DFT results

| crystal | space group | case | theory | calculated lowest direct bandgap [eV] |
|---|---|---|---|---|
| NaBaSF | P4/nmm, No. 129 | +3.6% strain along the [001] axis, no transverse cell relaxation | HSE | 4.128 |
| BaSrO2 | P-6m2, No. 187 | uniaxial [11-20] strain of +1% | HSE06@PBE | 4.468 |